Simulation summary

orthorhombic Ir₅TaZr₆ (Cmmm, No. 65) was studied in DFT (r2SCAN), where its E_hull equals 117 meV atom⁻¹, its cohesive energy (E_coh) equals 7.22 eV/atom, its electronic density of states at the Fermi level N(EF) equals 0.52 per eV per atom, its γ_bare equals 14.8 mJ/(mol K²), its crystal density equals 12.96 g/cm³ and its E_form (SOC) equals -0.733 eV/atom. Within DFT (r2SCAN), orthorhombic IrBa₂O₅ (Pnma, No. 62) is found to have a constant-volume heat capacity at 50 K of 44.8 J/(mol K), a constant-volume heat capacity at 100 K of 87.2 J/(mol K), a constant-volume heat capacity at 200 K of 137.6 J/(mol K), a constant-volume heat capacity at 298 K of 163.2 J/(mol K), a constant-volume heat capacity at 600 K of 188.0 J/(mol K) and a constant-volume heat capacity at 1000 K of 195.2 J/(mol K). Ti3Nb3Ir2 (Pmm2) was studied in PBEsol+DMFT, where its electronic specific heat coefficient equals 18.600 mJ/(mol K²). Within DFT (r2SCAN), tetragonal BiPdMg₂ (P4/mmm, No. 123) is found to have an E_hull of 112 meV atom⁻¹, a cohesive energy (E_coh) of 2.84 eV/atom, an electronic density of states at the Fermi level N(EF) of 0.35 per eV per atom, a γ_bare of 3.32 mJ/(mol K²), a crystal density of 7.17 g/cm³ and an E_form (SOC) of -0.368 eV/atom.